First-principles data

La₃Rh₂ [R3̄] by r2SCAN => average DOS within approximately ±0.4 eV of the Fermi level 0.785 states/eV per atom
ScFeSb [F4̄3m] by r2SCAN (remark: the magnetic order is undecided) => total magnetic moment per atom 0.00 μ_B/atom
UCo₃B₂ [P6/mmm] by PBE with spin-orbit coupling, self-consistent => MAE per unit volume K (SCF, PBE) -1.05 MJ/m³, anisotropy energy per magnetic atom calculated self-consistently with PBE -0.418 meV
MgCdCl₂Br₂ [Cm], isolated sheet, 1 monolayer by PBE+D3(BJ) => cleavage energy E_cl 0.19 J/m2